First-principles data

monoclinic Na2BaCu2As2 (Pm)
functional: r2SCAN
total magnetization: 0.00 μB per formula unit

MnFe2Pt (I4/mmm)
functional: PBEsol+SOC
remark: not the ground state
total magnetization: 8.60 μB per formula unit

cubic Y4InTe3 (Pm-3m)
functional: r2SCAN+rVV10
total magnetization: 0.00 μB per formula unit

Zn9In(CN2)10 (P1)
functional: r2SCAN
total magnetization: 0.00 μB per formula unit

cubic PrZn2 (Fd-3m)
functional: PBE
remark: 4f moments left out
total magnetization: 0.00 μB per formula unit

hexagonal BaLaHg4 (P6/mmm)
functional: r2SCAN
total magnetization: 0.00 μB per formula unit

monoclinic BiRhS (P2_1/c)
functional: r2SCAN
total magnetization: 0.00 μB per formula unit

orthorhombic CoSeS (Pmn2_1)
functional: r2SCAN
total magnetization: 1.00 μB per formula unit

tetragonal LaBiO2S (I4mm)
functional: r2SCAN+rVV10
total magnetization: 0.00 μB per formula unit

orthorhombic AlAsO4 (Cmmm)
functional: HSEsol
total magnetization: 0.00 μB per formula unit

Cu(N2)(AsF6) (P212121)
functional: r2SCAN
total magnetization: 0.00 μB per formula unit

rhombohedral NiCr2ZrO6 (R3)
functional: r2SCAN+U
total magnetization: 4.0 μB per formula unit

BaCrI4 (I41md)
functional: PBE
total magnetization: 4.00 μB per formula unit

tetragonal PbBiO2Br (I4mm)
functional: HSE06+D3
total magnetization: 0.00 μB per formula unit

Pr3Mg2Au3Pb (Amm2)
functional: r2SCAN
remark: 4f moments left out
total magnetization: 0.00 μB per formula unit

monoclinic Ca2CrRe2O12 (C2/c)
functional: r2SCAN
total magnetization: 0.00 μB per formula unit

NaSiBO4 (I-4)
functional: r2SCAN
total magnetization: 0.00 μB per formula unit

monoclinic Rb3TlV2Cl9 (C2/m)
functional: r2SCAN+U+rVV10
total magnetization: 0.00 μB per formula unit

rhombohedral Ba2PdGa (R3m)
functional: rev-vdW-DF2
total magnetization: 0.00 μB per formula unit

chalcopyrite ZnGeP2 (I-42d)
functional: HSE06
total magnetization: 0.00 μB per formula unit

trigonal AuSb8 (P-3m1)
functional: r2SCAN
total magnetization: 0.00 μB per formula unit

BaThO3 (I4/mcm)
functional: HSE06
total magnetization: 0.00 μB per formula unit

orthorhombic CaFeSn2 (Cmcm)
functional: PBEsol
total magnetization: 0.00 μB per formula unit

monoclinic Li4ScSeBr5 (C2/m)
functional: r2SCAN
total magnetization: 0.00 μB per formula unit

Hf2(CN2)N2 (P-3m1)
functional: r2SCAN
total magnetization: 0.00 μB per formula unit

trigonal La2PtGeI2 (P3m1)
functional: r2SCAN+D4
total magnetization: 0.00 μB per formula unit

cubic LiZrPtTl (F-43m)
functional: r2SCAN+rVV10
total magnetization: 0.00 μB per formula unit

trigonal Ba3HfTiMnO9 (P3m1)
functional: PBEsol+SOC
remark: another spin order may be lower
total magnetization: 3.0 μB per formula unit

tetragonal SrRu2Ge2 (I4/mmm)
functional: r2SCAN
total magnetization: 0.00 μB per formula unit

tetragonal KZnAl2As3 (P4_2/mmc)
functional: r2SCAN+rVV10
total magnetization: 0.00 μB per formula unit

orthorhombic YScOSe2 (Pnma)
functional: r2SCAN
total magnetization: 0.00 μB per formula unit

tetragonal LaIrInGe2 (P4/nmm)
functional: r2SCAN
total magnetization: 0.00 μB per formula unit